DFT results

According to r2SCAN meta-GGA, B4 magnesium monosulfide has a Miller's delta of 0.031 pm/V.